SSiY₂ (I4₁/amd); DFT (PBEsol); bulk resistivity at room temperature 32.2 uOhm cm
Pd₄TiW (P4/mmm); DFT (PBEsol); bulk resistivity at room temperature 17.7 uOhm cm